When Tc5Ge2As2 (C2/m) is calculated with DFT-PBEsol, the calculated density is 9.27 g/cm3, the decomposition energy ΔEd (compound minus competing phases) is 45 meV per atom and the DOS(EF) is 0.57 per eV per atom.

When TaRuRhIr (Pmmm) is calculated with DFT-r2SCAN, the reflection dip wavelength λ_dip is 720 nm and the reflectance R(λ_dip) is 53 %.

When SrGaInS4 (P4/nbm) is calculated with r2SCAN+rVV10, the atomic volume is 24.3 Å³/atom.

When Pr3Si2O7Cl3 (P21) is calculated with DFT-r2SCAN, the mean phonon frequency ⟨ω⟩ for Pr atoms is 128 1/cm, the mean phonon frequency ⟨ω⟩ for Si atoms is 593 1/cm, the mean phonon frequency ⟨ω⟩ for O atoms is 481 1/cm and the mean phonon frequency ⟨ω⟩ for Cl atoms is 172 1/cm.

We ran HSE06 + spin-orbit coupling on holes in RbPaF6 (Cmme) (remark: The holes are so heavy that they may hop rather than move in bands, which the calculation assumes) and found that its Seebeck coefficient at 900 K and a carrier concentration of 1e+18 cm⁻³ is 849 μV/K, its Seebeck coefficient at 900 K and a carrier concentration of 1e+19 cm⁻³ is 651 μV/K, its Seebeck coefficient at 900 K and a carrier concentration of 1e+20 cm⁻³ is 452 μV/K and its Seebeck coefficient at 900 K and a carrier concentration of 1e+21 cm⁻³ is 254 μV/K.

When Al3NPAs (Imm2) is calculated with DFT (LDA), the atomic volume is 16.7 Å³/atom.

We ran r2SCAN with HSE06 band edges on Al on Si's site in CuSi2P3 (Cc) (site 4a at 0.01 0.25 0.5) and found that its charge-state transition level (0/-) referenced to the VBM is 0.05 eV and its charge-state transition level (0/-) under the CBM is 0.93 eV.

We ran DFT-r2SCAN on CrRh2Au (P4/mmm) and found that its modulus of the Cr atomic spin moment with SO coupling is 2.57 μ_B.

We ran DFT-r2SCAN on Ca5CrN5 (C2/m) and found that its calculated energy gap is 0.32 eV.

When Sc4Ag3Au (P4/mmm) is calculated with DFT-r2SCAN (remark: metallic, and in good metals electrons carry most of the heat), the electronic thermal conductivity at 300 K from the Wiedemann–Franz law (PBEsol) is 25 W/m-K, the ratio of bulk to shear moduli (K/G) is 2.62, the longitudinal wave velocity is 4.42 km s⁻¹, the transverse elastic wave velocity vt is 2.22 km s⁻¹, the average speed of sound is 2.49 km s⁻¹, the θD is 274 K and the amorphous limit of the lattice thermal conductivity is 0.67 W/m-K.

When Sr2ZnAl (R3m) is calculated with r2SCAN+rVV10, the magnetisation μ0M is 0.014 T and the degree of spin polarisation at the Fermi energy is 3 %.

We ran r2SCAN+rVV10 on NH4Al(BH4)4 (Fddd) and found that its ratio of bulk to shear moduli (K/G) is 2.55, its longitudinal wave velocity is 4.73 km s⁻¹, its transverse elastic wave velocity vt is 2.40 km s⁻¹, its average speed of sound is 2.69 km s⁻¹, its θD is 395 K and its amorphous limit of the lattice thermal conductivity is 1.3 W/m-K.

We ran DFT-r2SCAN on Li4NpTa3N8 (R-3m) and found that its dNN(Ta–N) is 2.10 angstrom, its dNN(Np–N) is 2.18 angstrom and its dNN(Li–N) is 2.28 angstrom.

When RbTlGe2Cl6 (C2/c) is calculated with r2SCAN+rVV10, the energy above hull (E_hull) is 41 meV per atom, the cohesive energy (E_coh) is 3.21 eV per atom, the calculated density is 3.57 g/cm3 and the energy of formation including the spin-orbit interaction is -1.273 eV per atom.

We ran DFT-r2SCAN on BaAl5 (P6/mmm) and found that its barium 5d density of states at the Fermi energy per eV per barium atom is 0.37 and its aluminum 3p density of states at the Fermi energy per eV per aluminum atom is 0.29.

We ran DFT-r2SCAN on K2CuAgHf2Se6 (Amm2) and found that its calculated density is 6.055 g/cm3, its average nearest-neighbour interatomic distance is 2.659 angstrom, its unit-cell edge length a is 10.30 angstrom, its unit cell dimension b is 3.906 angstrom, its lattice parameter c is 14.72 angstrom and its mean radius of the first coordination shell around the selenium site is 2.633 angstrom.